r2SCAN+rVV10 gives K2GeSeS2 (space group C2/m) a hole effective mass along [010] of 1.2 m0, a hole effective mass mh* at 10° from the (001) normal of 1.6 m0 and a hole eff. mass (10° from a) of 4.4 m0.
r2SCAN+U+rVV10 predicts that TlCuCrCl₆ (space group C2) has a hole effective mass mh* at 12° to the [10−1] axis of 1.4 m0, a hole effective mass along [010] of 2.3 m0 and a hole effective mass mh* at 17° to the [101] axis of 8.2 m0.
DFT (r2SCAN) predicts that NiFeSe₄ (space group P2₁/c) has a hole effective mass along [010] of 1.4 m0, a hole effective mass mh* at 12° from the (001) normal of 1.7 m0 and a hole eff. mass (12° from a) of 4.5 m0.
DFT (r2SCAN) predicts that La₂PdO₄ (space group Cmce) has an effective hole mass along the crystallographic c axis of 1.4 m0 and a hole effective mass along [010] of 1.5 m0.
r2SCAN+rVV10 predicts that CH₅NaO₆P₂ (space group P2₁/c) has a hole effective mass along [010] of 2.5 m0 and a valence-band hole effective mass at an angle of 8° to the reciprocal axis a* of 28 m0.
r2SCAN+rVV10 predicts that C4H6N2O4 (space group P-1) has a hole effective mass mh* at 19° to the [11−1] axis of 2.8 m0 and a hole effective mass mh* at 18° to the [1−1−1] axis of 4.1 m0.
r2SCAN+rVV10 gives thallium calcium chloride (space group Cmcm) an effective hole mass along the crystallographic c axis of 1.6 m0, a hole effective mass along [100] of 2.3 m0 and a hole effective mass along [010] of 2.4 m0.
DFT (r2SCAN) predicts that FrRbHgF₄ (space group I4mm) has a basal-plane hole effective mass of 0.89 m0.